revPBE run on La₃FeAl₂O₉ in P4/mmm, no. 123 (remark: another spin order may be lower) finished: net magnetic moment = 2.29 μB/formula unit
DFT (PBEsol) run on Co3NiSi2 in Amm2 (remark: another spin order may be lower) finished: net magnetic moment = 1.12 μB/formula unit
r2SCAN meta-GGA run on Gd₂CoAl₄Ge₂ in I4/mmm, no. 139 (remark: other calculations of this phase find no net moment) finished: net magnetic moment = 14.25 μB/formula unit
r2SCAN meta-GGA run on Y₂ZrO₅ in Cmcm, no. 63 finished: net magnetic moment = 0.00 μB/formula unit
HSE06 hybrid DFT run on NpAs2 in P4/nmm (remark: other calculations of this phase find no net moment) finished: net magnetic moment = 3.11 μB/formula unit
r2SCAN+U run on CuRhAsO₆ in Cc, no. 9 finished: net magnetic moment = 0.00 μB/formula unit
r2SCAN+U run on CsK₂CrF₆ in P2₁/c, no. 14 finished: net magnetic moment = 3.0 μB/formula unit
r2SCAN meta-GGA run on Ta4Mn3Os in Pmmm finished: net magnetic moment = 0.00 μB/formula unit
r2SCAN+rVV10 run on TlZr₃N₂ in P6₃/mmc, no. 194 finished: net magnetic moment = 0.00 μB/formula unit
r2SCAN meta-GGA run on Sr₆C in P3̄1m, no. 162 finished: net magnetic moment = 0.00 μB/formula unit
r2SCAN meta-GGA run on Sc₂Al₃ in Fdd2, no. 43 finished: net magnetic moment = 0.00 μB/formula unit
r2SCAN meta-GGA run on Ag₄PbHgZn₄(AsO₄)₆ in C2, no. 5 finished: net magnetic moment = 0.00 μB/formula unit
r2SCAN+rVV10 run on Ca₃Mg₃Te₂O₁₂ in R3, no. 146 finished: net magnetic moment = 0.00 μB/formula unit
r2SCAN meta-GGA run on CdAlCl₄ in P1̄, no. 2 finished: net magnetic moment = 0.00 μB/formula unit
r2SCAN meta-GGA run on Y₂Ni₃Rh in R3̄m, no. 166 finished: net magnetic moment = 0.00 μB/formula unit
r2SCAN meta-GGA run on FeCoMn₂B₄ in Pm, no. 6 (remark: another spin order may be lower) finished: net magnetic moment = 5.47 μB/formula unit